DFT results

Task: estimate the r²SCAN result for CuK3Mo2O8 (C2, #5).
Answer: net magnetic moment 0.00 μB per formula unit

Q: What does r²SCAN+U give for LiFeW2O8 (C2/c)?
A: The net magnetic moment is 0.00 μB per formula unit.

Q: What does r²SCAN give for Ga2O3 (Cmc21)?
A: The total magnetic moment is 0.00 μB/formula unit.

Q: What does r²SCAN+rVV10 give for Sb2SnZn (Pmma, #51)?
A: The total magnetic moment is 0.00 μB per formula unit.

Q: What does PBEsol give for Co4CuTi3 (R-3m, #166)?
A: The magnetic moment per formula unit is 0.00 μB.

Q: What does r²SCAN+rVV10 give for Pd2CuZn (I4/mmm)?
A: The total magnetization is 0.00 μB per formula unit.

Q: What does r²SCAN+U give for Co2O15P5 (P2/c, #13)?
A: The total magnetic moment per formula unit is 0.00 μ_B.

Task: estimate the MS-B86bl result for ScNb4Fe5 (P4/mmm) (remark: another spin order may be lower).
Answer: total magnetic moment 3.18 μB per formula unit

Q: What does revTPSS give for Ba3In (P63/m, #176)?
A: The magnetic moment per formula unit is 0.00 μB.

Task: estimate the SOGGA result for Cu14MoV (Imm2, #44) (remark: another spin order may be lower).
Answer: total magnetic moment 2.07 μB per formula unit

Task: estimate the r²SCAN result for CsF10InMn2 (Pmma, #51) (remark: another spin order may be lower).
Answer: total magnetic moment 7.99 μB per formula unit

Q: What does HSE06 give for Co2RuSc3Sn3 (P-62m, #189) (remark: other calculations of this phase find no net moment)?
A: The net magnetic moment is 1.67 μB per formula unit.

Q: What does r²SCAN+D4 give for demicheleite-(Br) (BiBrS)?
A: The net moment per formula unit is 0.00 μB.

Q: What does HSE06+D3 give for Bi2S2Se (Pnma, #62)?
A: The magnetic moment is 0.00 μB/formula unit.

Q: What does r²SCAN give for CsNiCl3 (P63/mmc) (remark: other calculations of this phase find no net moment)?
A: The magnetic moment is 2.0 μB per formula unit.

Q: What does WC give for Cr3MnS4 (P2/m) (remark: not the ground state)?
A: The total spin moment is 9.97 μB/formula unit.